r²SCAN gives tetragonal Ti2MoZn (space group P4/mmm) a Mo quadrupolar coupling constant CQ (absolute value) of 4.50 MHz, a highest ν_NQR(Mo) of 1.35 MHz, a Vzz at the Zn nucleus of -3.68 ×10²¹ V/m², an EFG asymmetry parameter η at the Zn site of 0.00, a Zn quadrupolar coupling constant CQ (absolute value) of 10.9 MHz and a highest ν_NQR(Zn) of 3.26 MHz. HSE predicts that UWO6 (space group R-3) has an ω_max(Γ) in HSE06 without LO-TO splitting of 1010 cm-1. r²SCAN+rVV10 shifted to the HSE06 gap gives monoclinic Cs2CePm2Se6 (space group C2/m) (remark: 4f levels left out) a calculated absorption onset relative to the band gap of 0.18 eV, a direct absorption onset at α = 10 μm⁻¹ of 2.58 eV, a direct absorption coefficient at 589 nm of 0.00 per μm and an ideal PCE at 0.5 μm absorber thickness (direct transitions only) of 16.0 %. AM05 predicts that monoclinic RbK2NaBr4 (space group P2/m) (+3% biaxial strain in the (001) plane) has an ε∞ (isotropic average) of 2.570 and a long-wavelength refractive index n∞ averaged over polarisation directions of 1.603. HSE predicts that hexagonal Cs4RbNaSb2 (space group P-6m2) has a calculated E_gap of 0.62 eV. vdW-DF2 predicts that cubic CoS2 (space group Pa-3) has a unit-cell parameter a of 5.748 Å. In the lab, it shows a = 5.53 Å (cP12). r²SCAN predicts that hexagonal La3MgAlS7 (space group P6_3) (at 600 K) has a median mean free path of heat carriers of 22 nm, a median speed of heat-carrying phonons of 2.5 km/s and a median lifetime of the phonons responsible for heat conduction of 6.9 ps. DD-RSH-CAM gives a W dopant on a Ta site (W_Ta) in rhombohedral AgTaO3 (space group R-3c) a (0/1+) thermodynamic transition level above the valence band edge of 3.19 eV, a (0/1+) thermodynamic transition level below the conduction band edge of 1.06 eV, a (1-/0) thermodynamic transition level above the valence band edge of 3.46 eV, a (1-/0) thermodynamic transition level below the conduction band edge of 0.79 eV, a (2-/1-) thermodynamic transition level above the valence band edge of 3.62 eV and a (2-/1-) thermodynamic transition level below the conduction band edge of 0.62 eV. r²SCAN predicts that hexagonal Y3CuGa3Ge2 (space group P-62m) has a Ge quadrupolar coupling constant CQ (absolute value) of 55.6 MHz and a highest ν_NQR(Ge) of 9.27 MHz. HSE predicts that triclinic NaWS4 (space group P1) has a calculated Eg^dir of 2.00 eV and a calculated band gap including spin-orbit coupling of 1.92 eV. HSE predicts that C on Al's site next to Y on Al's site in alpha-Al2O3 (space group R-3c) (remark: C_Al–Y_Al(-4) has rearranged away from the named sites; the host may rearrange around C_Al–Y_Al(-4)) has a total magnetisation (charge state -4) of 1 Bohr magnetons. r²SCAN gives tetragonal HfSiSe (space group P4/nmm) an electron-phonon resistivity at 300 K of 15.0 uOhm cm. r²SCAN shifted to the HSE06 gap predicts that monoclinic K2MgPuS4 (space group P2/m) has a calculated absorption onset relative to the band gap of 0.13 eV, a direct absorption onset at α = 10 μm⁻¹ of 2.89 eV, a direct absorption coefficient at 589 nm of 7.8 per μm and an ideal PCE at 0.5 μm absorber thickness (direct transitions only) of 24.6 %. r²SCAN gives tetragonal La2Rh3AuGa4 (space group P-4m2) a L* of 79, a CIELAB a* of -3, a CIELAB b* (+ yellow, − blue) of 1 and a chroma in the CIE L*a*b* colour space of 4. r²SCAN + spin-orbit coupling predicts that Ca2Ga2Sn2O9 (space group Pbcn) has an Eg (r2SCAN+SOC) of 3.18 eV. r²SCAN+U predicts that monoclinic YAc2MoO6 (space group P2_1/c) has a Mo quadrupolar coupling constant CQ (absolute value) of 0.313 MHz and a highest ν_NQR(Mo) of 0.086 MHz. r²SCAN predicts that Mg5Pd (space group P-62m) has a plasma frequency ωp of 6.80 eV, a √⟨v_F²⟩ of 9.79 ×10⁵ m/s, a ρ0 × λ of 10.9 ×10⁻¹⁶ Ω m², a lowest Drude plasma frequency of 6.77 eV, a maximum plasma energy ħω_p of 6.82 eV and a resistivity scaling figure of merit ρλ for the best axis of 10.8 ×10⁻¹⁶ Ω m². harmonic phonons (r²SCAN+U, with PBEsol+U's Born charges) predicts that tetragonal Cu3O4 (space group P4/m) has a lowest ω_opt(Γ) (r2SCAN+U, < 0 if imaginary) of 37 cm-1, a r2SCAN+U maximum zone-center phonon frequency without the nonanalytic correction of 679 cm-1, a minimum phonon frequency over cell-doubling q-points calculated with r2SCAN+U (negative values indicate imaginary modes) of 16 cm-1, a largest imaginary phonon frequency (r2SCAN+U, reported as negative, 0 if none) of 0 cm-1, a maximum phonon frequency (r2SCAN+U) of 687 cm-1 and an average vibrational frequency from r2SCAN with a Hubbard U correction of 382 cm-1. r²SCAN+rVV10 predicts that melt-quenched amorphous B13.9Si12Y11.7O62.4 (remark: a learned potential made the glass) has a high-frequency dielectric constant of 2.83 and a total static dielectric constant of 8.10. r²SCAN+D4 predicts that BaAlGaB2O7 (space group R3) (+2.4% uniaxial strain along [11-20]) (remark: without LO-TO splitting) has a top zone-centre optical mode of 1311 cm-1. r²SCAN gives tetragonal Ru5GaAl4 (space group P4/mmm) a shear modulus of elasticity of 115 GPa, a modulus of elasticity of 295 GPa, a Poisson's ratio (μ) of 0.28, a density ρ of 8.52 g cm⁻³, a K of 223 GPa and an elastic anisotropy index Aᵁ of 0.19. r²SCAN predicts that Ni4IrPd (space group P4/mmm) has an optical absorption per unit volume of a small spherical particle in water between 400 and 700 nm of 13 μm²/μm³ and an optical absorption per unit volume of a small spherical particle in water between 700 and 1350 nm of 2.6 μm²/μm³. AM05 gives antifluorite Mg2Sn a calculated E_gap of 0.00 eV. Experiment gives it a band gap of 0.36 eV (indirect). r²SCAN+rVV10 gives amorphous Ge30Nb26Ta24Hf20 oxide (remark: a learned potential made the glass; this method failed its lab check; its conductivities tend to be low) a κAF(300 K) of 0.656 W m-1 K-1 and a thermal diffusivity D at T = 300 K of 0.306 mm²/s.